Simulation summary

strontium titanium aluminum oxide Sr2TiAlO6 (space group Fm-3m, no. 225) by r2SCAN => volume of the conventional unit cell 458.3 Å³, number of formula units Z 4, volume per atom 11.46 Å³
cesium bismuth oxide CsBiO3 (space group Pm-3m, no. 221) by PBE+D3(BJ) => volume of the conventional unit cell (Z = 1) 87.18 Å³
manganese telluride MnTe (space group P63/mmc, no. 194) by MACE-MPA-0 (machine-learned potential) => volume of the conventional unit cell (4 atoms) 95.68 Å³
potassium gold barium antimonide KAuBa2Sb2 (space group P-6m2, no. 187) by r2SCAN => volume of the conventional unit cell (12 atoms) 432.2 Å³
LiTl3Br6 (space group Fm-3m) by r2SCAN+rVV10 => volume of the conventional unit cell 1216 Å³, number of atoms in the cell 40, volume per atom 30.40 Å³
Mn2Ir3Ge2 (space group I4/mmm) by r2SCAN => volume of the conventional unit cell (Z = 2) 210.0 Å³
zirconium beryllium iodide Zr2Be2I (space group P-6m2, no. 187) by PBE => volume of the conventional unit cell (Z = 1) 90.30 Å³, volume per atom 18.06 Å³
Sc2CH2 (space group P-3m1, no. 164) by rMS-RPBEl => volume of the conventional unit cell (5 atoms) 55.35 Å³